With r²SCAN + SOC, we obtain for monoclinic sodium metathioantimonite an intrinsic carrier density at 600 K of 7.8e+14 cm^-3 and an intrinsic carrier density at 900 K of 6.7e+16 cm^-3.
Calculations on K2Se3 (dipotassium triselenide) (Cmc2_1, orthorhombic) with HSE06 + SOC yield an intrinsic carrier density at 900 K of 2.5e+16 cm^-3.